Calculated properties

Y2RuGa (P4/mmm) / DFT-r2SCAN / energy above hull 41 meV/atom / cohesive energy 4.87 eV/atom / states at Fermi level 0.47 per eV per atom / unenhanced Sommerfeld coefficient 4.40 mJ/(mol K²) / density 6.80 g/cm³
Sn$_{3}$Ru$_{2}$La$_{3}$ (No. 12) / DFT-r2SCAN / energy above hull 21 meV/atom / cohesive energy 4.95 eV/atom / states at Fermi level 0.59 per eV per atom / unenhanced Sommerfeld coefficient 11.12 mJ/(mol K²) / density 7.76 g/cm³ / formation energy with spin-orbit coupling -0.679 eV/atom
RhLuSr$_{2}$O$_{6}$ (No. 14) / DFT-r2SCAN / energy above hull 0.0 meV/atom / cohesive energy 5.60 eV/atom / states at Fermi level 0.36 per eV per atom / unenhanced Sommerfeld coefficient 8.5 mJ/(mol K²) / density 6.88 g/cm³
La2CoInO6 (P21/c) / r²SCAN+U / vibrational entropy (50 K) 15 J/(mol K) / vibrational entropy (100 K) 56 J/(mol K) / vibrational entropy (200 K) 143 J/(mol K) / vibrational entropy (298 K) 216 J/(mol K) / vibrational entropy (600 K) 370 J/(mol K) / vibrational entropy (1000 K) 492 J/(mol K)
SnPdSb (No. 216) / PBEsol+DMFT / electronic heat capacity coefficient γ 4.128 mJ/(mol K²)
Al$_{3}$Cu$_{2}$NiZr$_{3}$ (No. 189) / PBEsol+DMFT / electronic heat capacity coefficient γ 11.745 mJ/(mol K²)
Fe$_{5}$Hf$_{2}$SiB$_{2}$ (No. 127) / DFT-r2SCAN / energy above hull 181 meV/atom / cohesive energy 5.66 eV/atom / states at Fermi level 0.42 per eV per atom / unenhanced Sommerfeld coefficient 9.9 mJ/(mol K²) / density 10.12 g/cm³ / formation energy with spin-orbit coupling -0.350 eV/atom
RhZrHf$_{2}$ (No. 123) / DFT-r2SCAN / lowest optical phonon at the zone centre (negative if imaginary) 77.98 cm⁻¹ / mean linear thermal expansion coefficient at 300 K 10.37 10⁻⁶/K / mean Grüneisen parameter at 300 K 1.937 / heat capacity at constant pressure at 300 K 101.36 J/(mol K) / entropy at 298.15 K 166.08 J/(mol K)
CoLaPO (No. 129) / DFT-r2SCAN / energy above hull 0.0 meV/atom / cohesive energy 5.82 eV/atom / states at Fermi level 0.22 per eV per atom / unenhanced Sommerfeld coefficient 2.12 mJ/(mol K²) / density 6.22 g/cm³
Bi$_{2}$PtCa$_{6}$ (No. 189) / r²SCAN+rVV10 / energy above hull 50 meV/atom / cohesive energy 3.57 eV/atom / states at Fermi level 0.45 per eV per atom / unenhanced Sommerfeld coefficient 9.45 mJ/(mol K²) / density 5.22 g/cm³ / formation energy with spin-orbit coupling -0.827 eV/atom
(11$\bar{2}$0) PdSrSb surface (No. 187), film thickness 9.1 Å / PBEsol+DMFT / electronic heat capacity coefficient γ 5.454 mJ/(mol K²)
ZnCu$_{2}$Ni (No. 25) / DFT-r2SCAN / energy above hull 38 meV/atom / cohesive energy 3.57 eV/atom / states at Fermi level 0.31 per eV per atom / unenhanced Sommerfeld coefficient 2.88 mJ/(mol K²) / density 9.03 g/cm³